Computed values

[optB86b-vdW] ZrZn (Pm-3m): volume of the conventional unit cell (2 atoms) = 36.39 Å³
[r2SCAN+D3(BJ)-ATM] tetragonal NaV2S2O (P4/mmm, tetragonal): volume of the conventional unit cell = 100.9 Å³, number of atoms in the cell = 6
[r2SCAN] rock-salt ScN (Fm-3m): volume of the conventional unit cell = 91.61 Å³, number of formula units Z = 4
[r2SCAN] Mn3CP (Cmcm): volume of the conventional unit cell (20 atoms) = 215.0 Å³
[PET-OMat-S (machine-learned potential)] TiTa2CN2 (P-3m1): volume of the conventional unit cell (6 atoms) = 63.50 Å³
[LDA] trigonal CdZrSeO6 (P312, trigonal): volume of the conventional unit cell (9 atoms) = 108.8 Å³, volume per atom = 12.09 Å³
[PBEsol] tetragonal Cs2AgTlCl4F2 (I4/mmm, tetragonal): volume of the conventional unit cell = 510.9 Å³, number of formula units Z = 2
[PBE+D3(BJ)] InSbSeTe2 (P21/m): volume of the conventional unit cell (10 atoms) = 289.7 Å³
[r2SCAN] monoclinic CoNiCu6Al4 (C2/m, monoclinic): volume of the conventional unit cell = 301.3 Å³, number of formula units Z = 2
[SevenNet-l3i5 (machine-learned potential)] tetragonal ScAlAs2 (P4/mmm, tetragonal): volume of the conventional unit cell = 79.77 Å³, number of atoms in the cell = 4, volume per atom = 19.94 Å³
[SevenNet-0 (machine-learned potential)] rhombohedral ScIr2Ga4 (R-3m, rhombohedral): volume of the conventional unit cell (hexagonal axes) = 345.5 Å³, number of atoms in the cell = 21
[r2SCAN] orthorhombic RbNaMgCl4 (Pmc2_1, orthorhombic): volume of the conventional unit cell (28 atoms) = 694.7 Å³
[PET-MAD-S 1.6 (machine-learned potential)] tetragonal BaTeS2 (P4mm, tetragonal): volume of the conventional unit cell (Z = 1) = 114.5 Å³, volume per atom = 28.64 Å³
[r2SCANh] cubic Ca24HgSn3O32 (Pm-3m, cubic): volume of the conventional unit cell = 861.0 Å³, number of formula units Z = 1
[PBEsol] orthorhombic TaSn2 (Fddd, orthorhombic): volume of the conventional unit cell = 1049 Å³, number of atoms in the cell = 48
[r2SCAN] monoclinic In2Mg (C2/m, monoclinic): volume of the conventional unit cell (12 atoms) = 288.4 Å³
[PBEsol] PdAu4Ag3 (I4/mmm): volume of the conventional unit cell (16 atoms) = 263.5 Å³
[MACE-MPA-0 (machine-learned potential)] tetragonal Sc2RuAlO6 (I4/m, tetragonal): volume of the conventional unit cell = 206.9 Å³, number of atoms in the cell = 20, volume per atom = 10.34 Å³
[LDA] BaZnAl (Pnma): volume of the conventional unit cell (Z = 4) = 284.8 Å³, volume per atom = 23.73 Å³
[MACE-MPA-0 (machine-learned potential)] MgCuO2 (I41/amd): volume of the conventional unit cell = 160.7 Å³, number of formula units Z = 4, volume per atom = 10.05 Å³
[PBE] orthorhombic carborundum (SiC) (Imm2, orthorhombic): volume of the conventional unit cell = 91.99 Å³, number of atoms in the cell = 8
[r2SCAN+rVV10] orthorhombic Cs2NaInAs2 (Ibam, orthorhombic): volume of the conventional unit cell (Z = 4) = 784.8 Å³, volume per atom = 32.70 Å³
[r2SCAN+rVV10] La4PSe3 (I4/mmm): volume of the conventional unit cell = 447.0 Å³, number of atoms in the cell = 16
[r2SCAN+rVV10] orthorhombic Rb2NaCaCl5 (Cmcm, orthorhombic): volume of the conventional unit cell (Z = 4) = 1011 Å³, volume per atom = 28.09 Å³